{"compound": "amorphous In20Ga20O60 (at.%)", "method": "r2SCAN+rVV10", "remark": "a learned potential made the glass", "vibrational entropy at 300 K [k_B per atom]": 2.53, "zero-point energy [meV/atom]": 65.7}
{"compound": "amorphous Ge35As33Te32", "method": "r2SCAN+rVV10", "remark": "a learned potential made the glass", "vibrational entropy at 300 K [k_B per atom]": 5.00, "zero-point energy [meV/atom]": 24.9}
{"compound": "amorphous (Y2O3)0.709(SiO2)0.291", "method": "r2SCAN+rVV10", "remark": "a learned potential made the glass", "vibrational entropy at 300 K [k_B per atom]": 2.44, "zero-point energy [meV/atom]": 67.2}
{"compound": "amorphous Fe62Co19B19 (at.%)", "method": "r2SCAN", "remark": "a learned potential made the glass", "vibrational entropy at 300 K [k_B per atom]": 3.04, "zero-point energy [meV/atom]": 48.2}